First-principles data

ScInN2 [R3m], -1.6% biaxial strain in the (0001) plane by DFT (LDA) -> average volume per atom 14.2 Å^3/atom
CrCa₂SbO₆ [R3, no. 146], double counting: following, kelvin: 600 by PBEsol+DMFT at 600 K -> minimum of the magnetic-ion character at the VBM and at the CBM (DMFT, 0 if gapless or if the gap is set by a wide band) 76 %, mean long-time local moment on chromium in dynamical mean-field theory 2.9 μ_B
PdMg₂Li [Fm-3m, no. 225] by DFT-r2SCAN -> width of the spectral range with hyperbolic behavior 0.00 eV, CIELAB chroma 22, CIELAB lightness 93, a* value -7, CIELAB yellow-blue coordinate b* 21, smallest eigenvalue of the plasma frequency tensor 7.28 eV
AlPb3 [Pm-3m] by PET-OMAD-S (machine-learned potential) -> average volume per atom 27.6 Å^3/atom
Hf₂BaRaO₆ [P4/mmm, no. 123] by DFT-r2SCAN -> ε∞ (r2SCAN) 4.37
MgK₂Si₂N₄ [C222, no. 21] by DFT-HSE06 -> enthalpy of formation -0.76 eV/atom
SrTiN2 [I-42d] by r²SCAN with independent particles and HSE06's gap, where absorption reaches 1 per μm -> photon energy at which the absorption coefficient reaches 1 μm⁻¹ 3.69 eV
ordered Ga₀.₇₅Al₀.₂₅P [Amm2, no. 38] by DFT-PBEsol -> static k value 12.2